| Compound | Space group | Functional | Result |
|---|---|---|---|
| Au(AsF6)F2 | P-1 | r2SCAN+D4 | unit cell volume (20 atoms) 295.6 Å³; volume per atom 14.78 Å³ |
| Rb2Te5 | C2/m | r2SCAN meta-GGA | unit cell volume (Z = 2) 565.1 Å³ |